Simulation summary

| Formula | Space group | Theory | Result |
|---|---|---|---|
| ZnAl2B6 | P6/mmm, #191 | DFT-r2SCAN | unit cell volume 77.59 Å³; number of formula units Z 1 |
| FeCo2Pt6Ni3 | C2/m, #12 | DFT-PBEsol | unit cell volume (24 atoms) 312.2 Å³ |
| Cs3GaF6 | I4/m, #87 | DFT-r2SCAN | unit cell volume 413.2 Å³; number of atoms in the cell 20 |
| Fe15GaAl4 | P4/mmm, #123 | DFT-r2SCAN | unit cell volume 241.6 Å³; number of formula units Z 1 |
| zinc-blende ZnSe | F-43m | DFT-PBE | unit cell volume 189.1 Å³; number of formula units Z 4 |
| rutile-type chromium dioxide | - | vdW-DF-cx | unit cell volume 56.18 Å³; number of formula units Z 2 |
| Ca3Ni4Al2 | C2/m | DFT-r2SCAN | unit cell volume 338.6 Å³; number of formula units Z 2 |
| YPdMgGe2 | I-4m2, #119 | DFT-HSE06 | unit cell volume 188.2 Å³; number of atoms in the cell 10 |
| Tl2OsCl3Br3 | Fmm2 | DFT-PBEsol | unit cell volume 959.6 Å³; number of formula units Z 4; volume per atom 26.66 Å³ |
| La2AlGa | Cmcm, #63 | DFT-HSE06 | unit cell volume 415.7 Å³; number of formula units Z 4 |
| NiZr | I4/mmm, #139 | SevenNet-l3i5 (machine-learned potential) | unit cell volume 530.8 Å³; number of formula units Z 16 |
| Y3Sc2In2N7 | I4/mmm, #139 | PET-OMat-S (machine-learned potential) | unit cell volume (Z = 2) 376.3 Å³; volume per atom 13.44 Å³ |